aluminum monoxycarbide (space group R-3m, rhombohedral), at T = 300 K by r²SCAN => 50% quantile of the κ_L-weighted phonon frequency distribution for a 100 nm grain size 228 cm^-1, 90% quantile of the κ_L-weighted phonon frequency distribution for a 100 nm grain size 400 cm^-1
LaAg2SnSi (space group I4mm, tetragonal) by r²SCAN => real part ε_1 of the complex permittivity for 633 nm light 4.5, Im(ε) at 633 nm 16
LiFeHP2O7 (space group P-1) by r2SCAN+U => formation energy per atom -2.21 eV per atom
La12Ni6Al (space group Im-3, cubic) by r²SCAN => reflectance at a wavelength of 450 nm 53 %, reflectance at a wavelength of 550 nm 57 %, reflectance at a wavelength of 633 nm 60 %, reflectance at a wavelength of 650 nm 61 %
Co2OF3 (space group Imma, orthorhombic) by r2SCAN+U => ΔE_hull 60 meV per atom, density ρ 4.78 g/cm^3
CrBO4 (space group I-4, tetragonal) by r²SCAN => formation energy per atom -2.03 eV per atom
LiCoPO4 (space group C2/c), at 600 K by r2SCAN+U => median mean free path of heat-carrying phonons 10 nm, v_median of heat-carrying phonons 3.6 km/s, median lifetime of the phonons responsible for heat conduction 2.6 ps
MgPtCd (space group P63/mmc), (0001) surface by r²SCAN => electron work function 3.95 eV